Calculations on trigonal Hg$_6$TeS$_5$ (P31m) with GGA-PBEsol yield a unit cell volume of 322.7 Å³ and a number of atoms in the cell of 12.
Calculations on orthorhombic BaLa$_2$Ru (Pmmn) with r²SCAN yield a cell volume of 310.2 Å³ and a number of formula units Z of 2.
Calculations on rhombohedral NaMnCl$_3$ (R$\bar{3}$) with r²SCAN yield a unit-cell volume (hexagonal axes) of 696.3 Å³, a number of atoms in the cell of 30 and a volume per atom of 23.21 Å³.
With r²SCAN, we obtain for tetragonal Y$_2$MgZn$_2$ (I4/mmm) a cell volume V of 228.1 Å³, a number of formula units Z of 2 and a volume per atom of 22.81 Å³.
Calculations on Pt5Al (P4/mmm) with r²SCAN yield a unit cell volume of 89.59 Å³ and a number of formula units Z of 1.
With GGA-PBE, we obtain for Co (Im-3m) a unit cell volume of 22.32 Å³, a number of atoms in the cell of 2 and a volume per atom of 11.16 Å³.
Calculations on rutile SnO2 (P42/mnm) with PET-OMATPES (a learned potential that was trained on r2SCAN), at its own relaxed structure and not DFT's yield a volume of the unit cell (6 atoms) of 72.84 Å³.
With r²SCAN, we obtain for Cu2ScF8 (C2/m) a cell volume V (Z = 2) of 260.3 Å³.
With r2SCAN+rVV10, we obtain for orthorhombic CuMg$_3$SbF$_5$ (Pmn2$_1$) a conventional cell volume (Z = 8) of 1035 Å³ and a volume per atom of 12.94 Å³.
With GGA-PBE, we obtain for tetragonal PbTiO$_3$ (P4mm) a cell volume of 70.26 Å³, a number of atoms in the cell of 5 and a volume per atom of 14.05 Å³.
Calculations on trigonal SrMg$_2$H$_6$ (P$\bar{3}$1m) with HSE yield a unit cell volume of 117.3 Å³, a number of formula units Z of 1 and a volume per atom of 13.03 Å³.
With r2SCAN+rVV10, we obtain for orthorhombic NbPdS$_3$ (Pmma) a unit cell volume of 385.6 Å³ and a number of formula units Z of 4.